Q: What does PBEsol give for ordered Cd0.75Zn0.25S (Amm2)?
A: The unit cell volume is 373.2 Å³, the number of atoms in the cell is 16 and the volume per atom is 23.32 Å³.

Task: estimate the PBE result for HfCrNbN3 (I4mm).
Answer: unit-cell volume 128.5 Å³, number of formula units Z 2 and volume per atom 10.71 Å³

Q: What does PBEsol give for NpNi2Ge2 (I4/mmm)?
A: The unit cell volume is 155.0 Å³ and the number of formula units Z is 2.

Q: What does optB88-vdW give for HfPtGa (P63/mmc)?
A: The volume of the unit cell (Z = 2) is 103.0 Å³ and the volume per atom is 17.17 Å³.

Q: What does WC give for CdHgSSe (P3m1)?
A: The volume of the conventional unit cell (4 atoms) is 106.9 Å³.

Task: estimate the r²SCAN result for niobium monoxide (P4/nmm).
Answer: cell volume (Z = 2) 46.53 Å³

Task: estimate the r²SCAN result for Lu4ZrSn3O14 (R-3m).
Answer: cell volume (hexagonal axes) 830.9 Å³ and number of formula units Z 3

Q: What does r²SCAN give for BaSn2Ge2 (I4/mmm)?
A: The unit cell volume (10 atoms) is 286.1 Å³.

Q: What does r²SCAN give for ZrCrAl5 (P4/mmm)?
A: The conventional cell volume is 120.4 Å³ and the number of formula units Z is 1.

Q: What does r²SCAN give for ScSiSe3 (R-3)?
A: The cell volume (hexagonal axes) is 764.1 Å³, the number of atoms in the cell is 30 and the volume per atom is 25.47 Å³.

Q: What does r²SCAN give for SrAu6Zn6 (Immm)?
A: The conventional cell volume is 444.9 Å³ and the number of atoms in the cell is 26.

Task: estimate the PBEsol result for rubidium hexachlorostannate (R-3).
Answer: unit cell volume (hexagonal axes, Z = 3) 773.6 Å³ and volume per atom 28.65 Å³